First-principles data

We ran r2SCAN+rVV10 on ordered Sn0.625Ge0.375O in P4mm, No. 99 (biaxial ε_∥ = +0.75%, (001) plane) and found that its electron effective mass m* is 0.26 mₑ.
When SrCuCrS3 in P21/m is calculated with r2SCAN, the constant-volume specific heat capacity at 298 K is 0.458 J/(g K).
We ran r2SCAN+U on MgMnF4 in P21/c and found that its magnetic moment is 0.00 μ_B/atom.
We ran r2SCAN+U+rVV10 on C4H6CoO6 in P21/c, No. 14 and found that its bulk-to-shear modulus ratio is 0.87, its longitudinal speed of sound is 3.83 km/s, its transverse sound velocity is 2.58 km/s, its mean sound speed is 2.82 km/s, its Debye characteristic temperature is 408 K and its κ_L,min is 1.2 W m⁻¹ K⁻¹.